First-principles data

With r²SCAN, we obtain for ZrTi3 [Cmcm, no. 63] a reflectance (450 nm) of 58 %, a reflectance (550 nm) of 62 %, a reflectance (633 nm) of 61 % and a reflectance (650 nm) of 61 %.
Calculations on LaNiAs2 [P4/nmm] with r²SCAN yield a reflectance (450 nm) of 43 %, a reflectance (550 nm) of 48 %, a reflectance (633 nm) of 51 % and a reflectance (650 nm) of 52 %.
Calculations on V3RuIr2 [P4/mmm] with r²SCAN yield a reflectance (450 nm) of 61 %, a reflectance (550 nm) of 63 %, a reflectance (633 nm) of 62 % and a reflectance (650 nm) of 61 %.
Calculations on HfZrAuN [Cmcm, no. 63] with r²SCAN yield a reflectance (450 nm) of 46 %, a reflectance (550 nm) of 54 %, a reflectance (633 nm) of 57 % and a reflectance (650 nm) of 57 %.
With r²SCAN, we obtain for Zr2CoGa3 [P63/mmc, no. 194] a reflectance (450 nm) of 47 %, a reflectance (550 nm) of 48 %, a reflectance (633 nm) of 48 % and a reflectance (650 nm) of 48 %.
With r²SCAN, we obtain for GdFeCoSi2 [I-4m2, no. 119] a reflectance (450 nm) of 40 %, a reflectance (550 nm) of 39 %, a reflectance (633 nm) of 47 % and a reflectance (650 nm) of 48 %.
With r²SCAN, we obtain for Ti3PtO [Cmcm, no. 63] a reflectance (450 nm) of 51 %, a reflectance (550 nm) of 58 %, a reflectance (633 nm) of 59 % and a reflectance (650 nm) of 60 %.
Calculations on Ba7Al13 [P-3m1, no. 164] with r²SCAN yield a reflectance (450 nm) of 56 %, a reflectance (550 nm) of 56 %, a reflectance (633 nm) of 54 % and a reflectance (650 nm) of 54 %.
With r²SCAN, we obtain for Zr2TiC2 [C2/m] a reflectance (450 nm) of 42 %, a reflectance (550 nm) of 40 %, a reflectance (633 nm) of 39 % and a reflectance (650 nm) of 40 %.
Calculations on V2W2Mo5 [P-1, no. 2] with r²SCAN yield a reflectance (450 nm) of 57 %, a reflectance (550 nm) of 57 %, a reflectance (633 nm) of 60 % and a reflectance (650 nm) of 60 %.
With r²SCAN, we obtain for LaNiPdSn2 [P4/nmm, no. 129] a reflectance (450 nm) of 37 %, a reflectance (550 nm) of 46 %, a reflectance (633 nm) of 53 % and a reflectance (650 nm) of 54 %.
With r²SCAN, we obtain for Ca5Pd6In [Immm, no. 71] a reflectance (450 nm) of 47 %, a reflectance (550 nm) of 57 %, a reflectance (633 nm) of 69 % and a reflectance (650 nm) of 70 %.
Calculations on ScPd6Tl [P4/mmm, no. 123] with r²SCAN yield a reflectance (450 nm) of 63 %, a reflectance (550 nm) of 57 %, a reflectance (633 nm) of 57 % and a reflectance (650 nm) of 58 %.
Calculations on Y6SnAs2Se3 [C2/m, no. 12] with r2SCAN+rVV10 yield a reflectance (450 nm) of 30 %, a reflectance (550 nm) of 28 %, a reflectance (633 nm) of 30 % and a reflectance (650 nm) of 30 %.
With r²SCAN, we obtain for Sc4Ni3Cu2 [C2/m] a reflectance (450 nm) of 47 %, a reflectance (550 nm) of 49 %, a reflectance (633 nm) of 51 % and a reflectance (650 nm) of 51 %.
Calculations on Y4AgZn3 [P4/mmm, no. 123] with r²SCAN yield a reflectance (450 nm) of 45 %, a reflectance (550 nm) of 47 %, a reflectance (633 nm) of 50 % and a reflectance (650 nm) of 50 %.
With r²SCAN, we obtain for Sr2InSn [P4/mmm, no. 123] a reflectance (450 nm) of 49 %, a reflectance (550 nm) of 58 %, a reflectance (633 nm) of 66 % and a reflectance (650 nm) of 68 %.
With r²SCAN, we obtain for Sr2CuAu3Ge4 [P-4m2] a reflectance (450 nm) of 38 %, a reflectance (550 nm) of 47 %, a reflectance (633 nm) of 59 % and a reflectance (650 nm) of 61 %.
Calculations on Pb2OsO6 [P21/c, no. 14] with r²SCAN yield a reflectance (450 nm) of 29 %, a reflectance (550 nm) of 34 %, a reflectance (633 nm) of 39 % and a reflectance (650 nm) of 39 %.
With r²SCAN, we obtain for Ca3Pd2Sn7 [Cmmm, no. 65] a reflectance (450 nm) of 54 %, a reflectance (550 nm) of 54 %, a reflectance (633 nm) of 58 % and a reflectance (650 nm) of 60 %.
With r²SCAN, we obtain for Sc8Ge3Te4S [R-3m, no. 166] a reflectance (450 nm) of 38 %, a reflectance (550 nm) of 36 %, a reflectance (633 nm) of 43 % and a reflectance (650 nm) of 44 %.
With r²SCAN, we obtain for LaMg3Rh4 [P4/mmm, no. 123] a reflectance (450 nm) of 53 %, a reflectance (550 nm) of 54 %, a reflectance (633 nm) of 56 % and a reflectance (650 nm) of 57 %.
Calculations on Ni3PtGa3Al [R3, no. 146] with r²SCAN yield a reflectance (450 nm) of 51 %, a reflectance (550 nm) of 52 %, a reflectance (633 nm) of 50 % and a reflectance (650 nm) of 50 %.
Calculations on MgHfAu6 [C2/m, no. 12] with r²SCAN yield a reflectance (450 nm) of 55 %, a reflectance (550 nm) of 58 %, a reflectance (633 nm) of 63 % and a reflectance (650 nm) of 64 %.